Calculations on B3 aluminum arsenide with DFT (r2SCAN) yield a volume of the unit cell of 183.1 Å³, a number of atoms in the cell of 8 and a volume per atom of 22.88 Å³.
With DFT-LDA, we obtain for SbPSSe₂ (space group Cm, no. 8) a volume of the unit cell of 454.2 Å³ and a number of atoms in the cell of 20.
With r2SCAN+rVV10, we obtain for nickelskutterudite (NiAs3) (space group Im-3) a volume of the unit cell of 572.8 Å³ and a number of atoms in the cell of 32.
With HSE12s, we obtain for GaCu2Ag (space group P4/mmm) a volume of the unit cell (4 atoms) of 57.19 Å³.
Calculations on Y6C2NTe3 (space group C2/m) with DFT (r2SCAN) yield a volume of the unit cell of 525.8 Å³ and a number of formula units Z of 2.
Calculations on W₂B₃ (space group Imm2, no. 44) with PET-OMat-S (machine-learned potential) yield a volume of the unit cell of 98.31 Å³, a number of formula units Z of 2 and a volume per atom of 9.831 Å³.
With PET-OMAD-S (machine-learned potential), we obtain for Y₂TaNb₃Ge₄ (space group C222, no. 21) a volume of the unit cell of 380.9 Å³, a number of formula units Z of 2 and a volume per atom of 19.05 Å³.
With DFT (PBEsol), we obtain for AuCdGa2 (space group Cmcm) a volume of the unit cell (Z = 4) of 298.1 Å³.
Calculations on KNa4CuO2Se (space group P4/mmm) with r2SCAN+D3(BJ) yield a volume of the unit cell of 181.9 Å³ and a number of formula units Z of 1.
With hybrid DFT (HSE06), we obtain for rock-salt strontium telluride (space group Fm3̄m, no. 225) a volume of the unit cell of 300.6 Å³, a number of atoms in the cell of 8 and a volume per atom of 37.58 Å³.
Calculations on TaV₂O₆ (space group Pc, no. 7) with r2SCAN+U yield a volume of the unit cell of 191.7 Å³ and a number of atoms in the cell of 18.
With DFT (r2SCAN), we obtain for Ba₂CuSn₃ (space group Fmmm, no. 69) a volume of the unit cell (Z = 8) of 1574 Å³.
With GFN1-xTB (tight binding), we obtain for WMo₂S₆ (space group P3m1, no. 156) (remark: doubtful: it relaxed to a cell whose proportions differ from the given one's by over 8%) a volume of the unit cell (9 atoms) of 155.8 Å³.
Calculations on titanium monosilicide (space group P4/mmm, no. 123) with SG4 yield a volume of the unit cell (Z = 1) of 28.11 Å³.
With DFT (r2SCAN), we obtain for AuScTe₂ (space group I4̄2d, no. 122) a volume of the unit cell of 529.5 Å³, a number of formula units Z of 4 and a volume per atom of 33.09 Å³.
Calculations on CrMn₃N (space group P4/mmm, no. 123) with DFT (PBE) yield a volume of the unit cell of 53.60 Å³, a number of atoms in the cell of 5 and a volume per atom of 10.72 Å³.
Calculations on MgZr₃Tc₂ (space group P4/mmm, no. 123) with DFT (r2SCAN) yield a volume of the unit cell (6 atoms) of 116.9 Å³ and a volume per atom of 19.48 Å³.
With DFT (PBEsol), we obtain for PtMoO4 (space group P2/c) a volume of the unit cell of 131.3 Å³, a number of formula units Z of 2 and a volume per atom of 10.94 Å³.
Calculations on SrLa3Ag2Zn2 (space group Cm) with PET-MAD-S 1.6 (machine-learned potential) yield a volume of the unit cell (16 atoms) of 453.4 Å³.
With DFT (PBEsol), we obtain for Ga3Al2As4Sb (space group R3m) a volume of the unit cell (hexagonal axes, 30 atoms) of 718.8 Å³.
With r2SCAN+rVV10, we obtain for Rb₃Pb₂CeS₆ (space group C2/m, no. 12) a volume of the unit cell (24 atoms) of 690.7 Å³.
With LAK, we obtain for TiRh (space group R3̄m, no. 166) a volume of the unit cell (hexagonal axes, Z = 3) of 95.21 Å³ and a volume per atom of 15.87 Å³.
Calculations on Cs₂ScBrF₄ (space group P4/mmm, no. 123) with r2SCAN+rVV10 yield a volume of the unit cell (8 atoms) of 180.9 Å³ and a volume per atom of 22.61 Å³.
With DFT (PBEsol), we obtain for AlB₂Sb₂P (space group P3m1, no. 156) a volume of the unit cell of 216.2 Å³, a number of atoms in the cell of 12 and a volume per atom of 18.02 Å³.